compound	symmetry	theory	bulk elastic modulus [GPa]
monoclinic Ni₄ZnSb	C2/m, No. 12	r2SCAN	176
cubic PdAl₂	Fm-3m, No. 225	r2SCAN	121
tetragonal SrFeP	P4/nmm, No. 129	r2SCAN+rVV10	39
trigonal PtAu₂Sn₆	P-31m, No. 162	r2SCAN	79
tetragonal Al₄GeAs₂Se	P-42m, No. 111	r2SCAN	69
Ta5Ga3	I4/mcm	r2SCAN	196
Ni5Ir3	Cmmm	r2SCAN	260
rhombohedral BaSrCl₄	R-3m, No. 166	MACE-MPA-0 (machine-learned potential)	30
YSc5Se3S3	Cm	PBEsol	98
ThIr3Ga2	P6/mmm	r2SCAN	208
orthorhombic FeGaGe	Fddd, No. 70	r2SCAN	85
orthorhombic Rb₂Te₂	Pbam, No. 55	r2SCAN+rVV10	17